When costibite cobalt antimony sulfide is calculated with r²SCAN, the unit cell volume is 102.1 Å³ and the number of atoms in the cell is 6.

When defect chalcopyrite zinc indium telluride is calculated with LDA, the unit cell volume (Z = 2) is 438.9 Å³ and the volume per atom is 31.35 Å³.

When 2H-TaSe2 (P63/mmc) is calculated with rev-vdW-DF2, the unit cell volume (Z = 2) is 133.4 Å³ and the volume per atom is 22.24 Å³.

When pyrochlore Lu2Zr2O7 is calculated with SevenNet-0 (machine-learned potential), the unit cell volume (Z = 8) is 1145 Å³.

When ZrSiC2 (P63mc) is calculated with PET-OMAD-S+D3(BJ) (machine-learned potential), the unit cell volume (Z = 2) is 103.5 Å³.

We ran r²SCAN on BaPd2GeSi (Cc) and found that its unit cell volume (20 atoms) is 448.0 Å³.

When K4AsH (C2/c) is calculated with r²SCAN+rVV10, the unit cell volume is 867.8 Å³ and the number of atoms in the cell is 24.

When uranium nitride bromide (UNBr) (P4/nmm) is calculated with vdW-DF2, the unit cell volume (Z = 2) is 139.7 Å³.

When Ba2Zn3Ga5 (P-4m2) is calculated with r²SCAN+rVV10, the unit cell volume is 216.6 Å³ and the number of formula units Z is 1.

When SiGe7 (P-43m) is calculated with Tersoff (force field), the unit cell volume is 178.2 Å³ and the number of formula units Z is 1.

When Pt2Al3 (P-3m1) is calculated with GGA-PBEsol, the unit cell volume is 79.36 Å³, the number of formula units Z is 1 and the volume per atom is 15.87 Å³.

We ran r²SCAN+U on Y3NiAlO7 (P6_3) and found that its unit cell volume is 288.7 Å³, its number of formula units Z is 2 and its volume per atom is 12.03 Å³.